We ran DFT-r2SCAN on TiMoGe (#25) (remark: doubtful) and found that its directionally averaged bare plasma frequency is 1.796 eV.